First-principles data

crystal, space group, functional, net magnetic moment [μB/formula unit]
RePOCl₈, Pnma, r2SCAN+rVV10, 2.00